| formula | functional | remark | result |
|---|---|---|---|
| RuAl(110)/MoSi₂(101) (molybdenum disilicide type) stack | r2SCAN+rVV10 | this method failed its lab check | W_sep 3.95 J/m^2; W_ad (capped at 2γ_metal) 3.95 J/m^2; contact angle θ 63 ° |
| YNiSb(110) (F4̄3m)/GaSb(110) (F4̄3m) | r2SCAN+rVV10 | - | W_sep 1.89 J/m^2; smallest cross-interface atomic separation 2.62 Å; interface dipole potential -0.47 eV |
| Zr(101̄1) (P6₃/mmc)/MoTe₂(0001) (P6₃/mmc) | r2SCAN+rVV10 | this method failed a lab check: work of separation | W_sep 1.59 J/m^2 |
| CoAl(110)/NaCl(001) (rock salt type) stack | r2SCAN+rVV10 | this method failed a lab check: a work of adhesion's change between two substrates | W_sep 0.33 J/m^2; W_ad (capped at 2γ_metal) 0.33 J/m^2; contact angle θ 151 ° |
| Pt(110) (Fm3̄m)/Pb₂ZrTiO₆(110) (I4mm) [perovskite (100)] | r2SCAN+rVV10 | this method failed a lab check: work of separation | W_sep 1.69 J/m^2 |
| Rh(100) (Fm3̄m)/NbGa₃(001) (I4/mmm) | r2SCAN+rVV10 | - | W_sep 5.38 J/m^2; smallest cross-interface atomic separation 2.58 Å; work function difference (Rh minus NbGa₃) 0.737 eV |
| YCo₅(0001) (P6/mmm)/HfSi₂(010) (Cmcm) | r2SCAN+rVV10 | - | W_sep 4.68 J/m^2; smallest cross-interface atomic separation 2.21 Å; work function difference (YCo₅ minus HfSi₂) -1.03 eV |
| CaCd₂Sb₂(0001) (P3̄m1)/HfS₂(0001) (P3̄m1) | r2SCAN+rVV10 | - | W_sep 0.37 J/m^2; smallest cross-interface atomic separation 2.87 Å; interface dipole potential -0.69 eV |